DFT results

According to r2SCAN meta-GGA, Ba4Ca5 in I4/mmm has a convex hull distance ΔE_hull of 45 meV atom⁻¹, a cohesive energy of 2.02 eV per atom and a crystal density of 2.64 g cm⁻³.
According to HSE06 hybrid DFT, the antiferroelectric sodium cyanide(001) surface (9.7 Å slab) has a ⟨d_NN⟩ of 1.583 Å, a separation of the film's two opposite outermost atomic planes of 8.294 Å and a smallest interatomic separation of 1.164 Å.
According to r2SCAN meta-GGA, orthorhombic Na2InO2F in Pmmn has a calculated minimum direct band gap of 2.73 eV.
At the r2SCAN meta-GGA level, orthorhombic Nb2VB4 in Immm shows an incompressibility of 278 GPa.
At the r2SCAN meta-GGA level, Ba8Fe3N8 in C2/m shows a calculated E_g of 0.0 eV.
At the r2SCAN+rVV10 level, orthorhombic Sr2ZnZrSe5 in Cmc21 shows an unsigned quadrupole coupling constant (QCC) of Zr of 22.9 MHz and a highest-frequency Zr NQR line of 6.84 MHz.
At the r2SCAN with HSE06 band edges level, interstitial H in cubic Ni2Sc2O7 in Fd-3m (host decomposition products as atomic reservoirs) shows a defect formation energy of the +1 charge state for E_F at the valence band edge of -0.53 eV and a defect formation energy of the 0 charge state for E_F at the valence band edge of 1.44 eV.
At the r2SCAN+rVV10 with HSE06 band edges level, a cubic ZnGa2O4 (100)/cubic PtAs2 (100) stack shows a band offset VBM(ZnGa2O4) − VBM(PtAs2) of -3.42 eV and a band offset CBM(ZnGa2O4) − CBM(PtAs2) of 0.288 eV.
According to r2SCAN meta-GGA, LaCuSb in P63/mmc (remark: metallic, and in good metals electrons carry most of the heat) has a bulk/shear modulus ratio of 1.57, a speed of sound (longitudinal) of 4.27 km s⁻¹, a transverse elastic wave velocity v_t of 2.51 km s⁻¹, a v_m of 2.78 km s⁻¹, a Debye temperature of 283 K and a κ_L,min of 0.61 W/(m·K).
According to r2SCAN+U, InMoO4 in C2/c (at 300 K) has an upper cut-off frequency enclosing 50% of the integrated spectral thermal conductivity κ(ω) for 100 nm grains of 88 1/cm and an upper cut-off frequency enclosing 90% of the integrated spectral thermal conductivity κ(ω) for 100 nm grains of 348 1/cm.
At the r2SCAN+U level, rhombohedral Sc2AlMoO6 in R3 shows an unsigned quadrupole coupling constant (QCC) of Mo of 0.305 MHz and a highest-frequency Mo NQR line of 0.092 MHz.
According to r2SCAN meta-GGA, rhombohedral BaPtAgIn in R3m has a V_zz at the In nucleus of 21.2 ×10²¹ V/m², an EFG asymmetry (In) of 0.00, an unsigned quadrupole coupling constant (QCC) of In of 395 MHz and a highest-frequency In NQR line of 65.8 MHz.
At the r2SCAN+rVV10 level, C12H8IN3 in P-1 shows an incompressibility of 13 GPa.
According to r2SCAN meta-GGA, the hexagonal BaMg6Ag4(0001) surface in P-6m2 (terminated by BaMg3Ag over Mg3Ag3 and, on the other side, terminated by Mg3Ag3 over BaMg3Ag) has an average surface energy of the two slab faces of 0.76 J/m^2 and a directionally averaged mean tensile surface stress f of 0.4 N/m.
According to r2SCAN + SOC, orthorhombic MnPt2 in Cmcm has a MCA constant of 6.88 MJ/m³ and a magnetic anisotropy energy (MAE) of 1.9 meV per magnetic atom.
According to r2SCAN with hybrid band edges, a-P0.6Hf0.4O1.97N0.22 on a 4H-SiC substrate (remark: a learned potential made the glass; this method failed a lab check: barrier for electrons) has a ΔE_c (P0.6Hf0.4O1.97N0.22 relative to 4H-SiC) of 2.928 eV.